Computed values

| Crystal | Symmetry | Theory | Density-of-states mass of the electrons [mₑ] | Density-of-states mass of the holes [mₑ] | Electrons' least distance to the next band, among the states near their edge [eV] | Electron mass in the lightest direction [mₑ] | Electron mass in the heaviest direction [mₑ] | Distance from the electrons' edge to the other spin's [eV] |
|---|---|---|---|---|---|---|---|---|
| In2Ge2O7 | Fd-3m | DFT-r2SCAN | 0.23 | 13.67 | 3.26 | 0.23 | 0.23 | 0.00 |
| ilmenite-type MgGeO3 | - | DFT-r2SCAN | 0.36 | 10.88 | 2.90 | 0.35 | 0.40 | 0.00 |